According to PET-OMAD-S (machine-learned potential), Mg6S5Se (space group No. 160) has a bulk elastic modulus of 54 GPa. At the r2SCAN+rVV10 level, Sn5S6 (space group No. 12) shows a bulk elastic modulus of 45 GPa.